* NbNF₂ in Pna2₁: r2SCAN+rVV10 magnetic moment 0.00 μB per formula unit
* FeAc₂NaSe₆ in Fm3̄m: MS1 (remark: another spin order may be lower) magnetic moment 2.88 μB per formula unit
* Pt₁₂Rh₃Ru in P4/mmm: r2SCAN meta-GGA magnetic moment 0.00 μB per formula unit
* niobium trihydride in Fm3̄m: r2SCAN meta-GGA magnetic moment 0.00 μB per formula unit